First-principles data

Nb2O8ZnZr (space group P2) by a learned potential, on slabs that it relaxed and DFT didn't => mean surface energy of the equilibrium shape, from slabs that a learned potential relaxed and DFT didn't 1.37 J/m², share of the equilibrium shape on its main form of face, from slabs that a learned potential relaxed and DFT didn't 29 %, flatness of the equilibrium shape, from slabs that a learned potential relaxed and DFT didn't 1.07, elongation of the equilibrium shape, from slabs that a learned potential relaxed and DFT didn't 1.07, sphericity of the equilibrium shape, from slabs that a learned potential relaxed and DFT didn't 0.934
LuAG (Al5Lu3O12) by a learned potential, on slabs that it relaxed and DFT didn't => mean surface energy of the equilibrium shape, from slabs that a learned potential relaxed and DFT didn't 2.16 J/m², share of the equilibrium shape on its main form of face, from slabs that a learned potential relaxed and DFT didn't 62 %, flatness of the equilibrium shape, from slabs that a learned potential relaxed and DFT didn't 1, elongation of the equilibrium shape, from slabs that a learned potential relaxed and DFT didn't 1, sphericity of the equilibrium shape, from slabs that a learned potential relaxed and DFT didn't 0.96
Cr3Se3Te (space group P63/m) by a learned potential, on slabs that it relaxed and DFT didn't => mean surface energy of the equilibrium shape, from slabs that a learned potential relaxed and DFT didn't 0.59 J/m², share of the equilibrium shape on its main form of face, from slabs that a learned potential relaxed and DFT didn't 30 %, flatness of the equilibrium shape, from slabs that a learned potential relaxed and DFT didn't 1, elongation of the equilibrium shape, from slabs that a learned potential relaxed and DFT didn't 1.47, sphericity of the equilibrium shape, from slabs that a learned potential relaxed and DFT didn't 0.95